Within DFT-r2SCAN, rhombohedral Ca2LaNiPt8 in R-3m, No. 166 is found to have a volume of the unit cell (hexagonal axes) of 652.7 Å³ and a number of formula units Z of 3.